First-principles data

Within r2SCAN meta-GGA, Hf2Pd3Cu3 (R32) is found to have an absolute value of the nuclear quadrupole coupling constant of palladium of 81.0 MHz, a highest ν_NQR(Pd) of 23.3 MHz, an EFG tensor eigenvalue Vzz for Cu of -5.00 ×10²¹ V/m², an EFG asymmetry parameter η at the Cu site of 0.06, an absolute value of the nuclear quadrupole coupling constant of copper of 26.6 MHz and a highest ν_NQR(Cu) of 13.3 MHz.
Within r2SCAN meta-GGA, tetragonal CaAu2Ge2 (No. 139) is found to have a G of 18.9 GPa, an elastic modulus of 52.9 GPa, a Poisson's ratio σ of 0.40, a mass density of 9.41 g/cm³, a K of 84.0 GPa and a universal elastic anisotropy index of 3.1. When it is measured, the density is 9.58 g/cm³ (ThCr2Si2 type, X-ray density, X-ray diffraction).
monoclinic CrPd8Au2 (No. 12) was studied in r2SCAN meta-GGA, where its calculated VBM–CBM gap equals 0.00 eV.
hexagonal YCu2Al3 (No. 191) was studied in r2SCAN meta-GGA, where its ΔEf equals -0.48 eV atom⁻¹.
Ag3InF8 (P1) was studied in r2SCAN meta-GGA, where its stiffness coefficient c44 equals 9.1 GPa, its stiffness coefficient c55 equals 7.8 GPa, its stiffness coefficient c66 equals 7.5 GPa, its stiffness coefficient c14 equals -0.1 GPa, its stiffness coefficient c15 equals 3.1 GPa and its stiffness coefficient c16 equals -0.2 GPa.
Within r2SCAN+rVV10, monoclinic La6As2PTe3 (No. 12) is found to have a stiffness coefficient c11 of 150 GPa, a stiffness coefficient c12 of 21.9 GPa, a stiffness coefficient c13 of 28.2 GPa, a stiffness coefficient c22 of 114 GPa, a stiffness coefficient c23 of 64.1 GPa and a stiffness coefficient c33 of 108 GPa.
Within r2SCAN + SOC, monoclinic Hg2P3Cl (No. 15) is found to have a thermopower of the undoped material at 900 K assuming DOS-proportional scattering of -539 μV/K.
Within DFT (PBEsol), cubic Pt7Ni (No. 225) is found to have a net magnetization of 0.23 Bohr magnetons per atom.
Within r2SCAN+U, NiAu2F8 (P21/c) (at 600 K) is found to have a 50% quantile of the κL-weighted phonon frequency distribution of 33 cm-1 and a 90% quantile of the κL-weighted phonon frequency distribution of 129 cm-1.
monoclinic aluminum(III) oxide (Al2O3) (No. 12) (for T = 600 K) was studied in r2SCAN meta-GGA, where its median mean free path of heat carriers equals 39 nm, its median vg of heat-carrying phonons equals 5.7 km/s and its median lifetime of heat-carrying phonons equals 6.4 ps.
Within r2SCAN+rVV10, the (0001) surface of SrC18 (P-62m) (ending in half a plane of Sr over 6 C) is found to have an E_surf of 0.67 J m-2.
Within r2SCAN meta-GGA, Hf4Pd15Au (P4/mmm) is found to have a DOS at EF with SOC of 0.21 per eV per atom.
Mo2SSe2Te (R3m) (+1.2% biaxial strain in the (0001) plane) was studied in rVV10, where its calculated minimum vertical band gap equals 0.496 eV.
tetragonal BaSrGa2Al2 (No. 99) was studied in r2SCAN meta-GGA, where its absorption cross section per particle volume (C_abs/V) for a small sphere immersed in water, 400 to 700 nm equals 12 μm²/μm³ and its absorption cross section per particle volume (C_abs/V) for a small sphere immersed in water, 700 to 1350 nm equals 3.7 μm²/μm³.
Within HSE06 + SOC, holes in monoclinic lanthanum diselenide (LaSe2) (No. 14) is found to have a largest ratio of power factor to scattering time at 300 K of 30 ×10¹⁰ W/(m K² s), a largest ratio of power factor to scattering time at 600 K of 58 ×10¹⁰ W/(m K² s) and a largest ratio of power factor to scattering time at 900 K of 81 ×10¹⁰ W/(m K² s).
Within r2SCAN meta-GGA, tetragonal Mg4Pd5Pt4 (No. 87) is found to have a volume of 15.3 Å³/atom.
Within r2SCAN+rVV10, monoclinic Ba6BiPo2I3 (No. 12) is found to have a Ba 5p orbital occupancy per atom of 6.0, a normalized first moment of the occupied Ba 5p projected density of states about EF of -15.09 eV, a Bi 6s orbital occupancy per atom of 1.8, a normalized first moment of the occupied Bi 6s projected density of states about EF of -10.57 eV, a Bi 6p orbital occupancy per atom of 5.0 and a normalized first moment of the occupied Bi 6p projected density of states about EF of -2.05 eV.
trigonal MgCd5S3Te3 (No. 156) was studied in r2SCAN meta-GGA, where its single-crystal elastic constant C33 equals 79.72 GPa, its single-crystal elastic constant C44 equals 12.72 GPa, its Poisson's ratio (Voigt–Reuss–Hill average) equals 0.357, its speed of sound (longitudinal, polycrystalline) equals 3.696 km/s, its speed of sound (shear waves, polycrystal) equals 1.744 km/s and its Debye characteristic temperature from elastic data equals 188.3 K.
triclinic MgNi2AsO6 (No. 1) was studied in r2SCAN+U, where its energy above the convex hull equals 47 meV/atom and its mass density equals 5.42 g/cm³.
amorphous Te0.7Ge0.15In0.15 was studied in r2SCAN+rVV10 (remark: a learned potential made the glass; this method failed its lab check; its conductivities tend to be low), where its harmonic (Allen-Feldman) thermal conductivity at 100 K equals 0.124 W/m-K, its harmonic (Allen-Feldman) thermal conductivity at 150 K equals 0.129 W/m-K, its harmonic (Allen-Feldman) thermal conductivity at 200 K equals 0.130 W/m-K, its harmonic (Allen-Feldman) thermal conductivity at 250 K equals 0.131 W/m-K, its harmonic (Allen-Feldman) thermal conductivity at 400 K equals 0.132 W/m-K and its harmonic (Allen-Feldman) thermal conductivity at 500 K equals 0.132 W/m-K.
Within DFT-LDA, beta-CoGa (uniaxial [001] strain of +2%) is found to have a minimum optical phonon frequency ω_min at the Γ point (imaginary modes negative) of 248.1 cm-1.
monoclinic lanthanum orthoantimonate (LaSbO4) (No. 14) was studied in r2SCAN meta-GGA, where its net magnetization equals 0.00 Bohr magnetons per atom.
Within r2SCAN+rVV10, monoclinic CaYAgTe3 (No. 11) is found to have a compression modulus of 41 GPa.
Within r2SCAN meta-GGA, orthorhombic K2MnS2 (No. 72) is found to have a compression modulus of 28 GPa.
Within r2SCAN meta-GGA, hexagonal yttrium heptatantalate (YTa7O19) (No. 188) is found to have a volume of 12.3 Å³/atom.
monoclinic LiY (No. 12) was studied in r2SCAN meta-GGA, where its ΔEf equals 0.02 eV atom⁻¹.
Within r2SCAN meta-GGA, Li3BS3 (Pnma) (remark: without LO-TO splitting) is found to have a highest Γ-point phonon frequency of 860 cm-1.
WPd2Pt2 (C2/m) was studied in r2SCAN meta-GGA (remark: metallic, and in good metals electrons carry most of the heat), where its Pugh's ratio B/G equals 2.54, its speed of longitudinal sound waves equals 4.79 km/s, its shear wave velocity equals 2.43 km/s, its mean acoustic wave velocity equals 2.73 km/s, its Debye temperature equals 329 K and its glass limit of κ_lat equals 0.88 W/m-K.
tetragonal Ag6MnSe4 (No. 121) was studied in r2SCAN meta-GGA, where its ΔEf equals -0.23 eV atom⁻¹.
Within r2SCAN meta-GGA, tetragonal SrPdAl3 (No. 107) is found to have an absorption cross section per particle volume (C_abs/V) for a small sphere immersed in water, 400 to 700 nm of 23 μm²/μm³ and an absorption cross section per particle volume (C_abs/V) for a small sphere immersed in water, 700 to 1350 nm of 4.0 μm²/μm³.
trigonal BiCoRuO6 (No. 149) was studied in r2SCAN meta-GGA, where its average spin moment per Ru atom including induced moments equals 2.04 Bohr magnetons.
Ca2B2SiO7 (P-421m) was studied in PBE0, where its calculated VBM–CBM gap equals 8.43 eV.